First-principles data

formula  space group  case  functional  remark  result
Mg₃CdZn₄Si₆As₁₂S₂  P1  -  r2SCANh  -  high-frequency dielectric constant 8.49; minimum optical phonon frequency at q = 0 53 cm^-1; maximum phonon frequency ω_max at Γ (with NAC) 420 cm^-1
MgVO₃  Cmcm  -  r2SCAN+U+rVV10  the magnetic order is undecided  maximum local moment m_max 0.72 μB; μ_0M_s 0.00 T; min(E_non-FM) − E_FM 0.0 meV per magnetic atom
B₂Al₅P₇  R3m  -  PET-OMAD-S (machine-learned potential)  without LO-TO splitting  highest phonon wavenumber at q = 0 (without LO–TO splitting) 701 cm^-1
Pd3P on GaN(0001)  -  -  r2SCAN meta-GGA  -  interface energy E_int 1.29 J/m²
ZnSO4  I-4  -  r2SCAN shifted to the HSE06 gap  -  optical absorption edge at 1 μm⁻¹ (direct transitions only) 7.41 eV; theoretical absorption threshold measured from the band-gap energy 0.72 eV; optical absorption edge at 10 μm⁻¹ (direct transitions only) 8.17 eV; optical absorption coefficient for vertical transitions at a wavelength of 589 nm 0.00 per μm; maximum theoretical PV efficiency for a 0.5-micrometer-thick absorber (direct absorption only) 0.0 %
FeRhSi2  P4/mmm  on the lattice of FeCoSi2  SCAN  -  electronic density of states near the Fermi level (within about 0.2 eV) 0.343 states/eV per atom; mean magnitude of the group velocity on the Fermi surface 4.601 10⁵ m/s; degree of spin polarisation around E_F 79.74 %; maximum local spin moment 1.028 μB
orthorhombic Si₂N₂O(110)/4H SiC(112̄0) stack  -  -  r2SCAN+rVV10  -  separation work 3.14 J/m²; shortest nearest-neighbor distance across the interface 1.77 Å; interface dipole -0.54 eV
Ba₁₃Au₂  P1̄  -  r2SCAN meta-GGA  -  shear modulus 4.8 GPa; modulus of elasticity in tension 12.2 GPa; Poisson ratio 0.27; calculated density 3.94 g cm⁻³; bulk modulus 8.9 GPa; Ranganathan–Ostoja-Starzewski anisotropy index 2.9
Zr₂Co₂Pd  P4/mbm  -  r2SCAN meta-GGA  -  interband ε_2 at 0.5 eV 71; interband ε_2 at 0.75 eV 40; interband ε_2 at 1 eV 43; interband ε_2 at 1.25 eV 37; interband ε_2 at 1.5 eV 30; interband ε_2 at 2 eV 29
O-Ta glass (28.6 at.% Ta, balance O)  -  substitutional cerium on the tantalum site, site-to-site average  r2SCAN meta-GGA  the same calculation in HSE06 failed its lab check; a learned potential made the glass  acceptor level (0/-) above E_v 0.36 eV; double acceptor level (-/2-) above E_v 2.82 eV
Hf2Ti2CN3  P4mm  -  GGA-PBEsol  -  ΔE_f -1.67 eV/atom
Sn₄ZnSe₅  I4  -  HSE06 hybrid DFT  -  theoretical energy gap 0.77 eV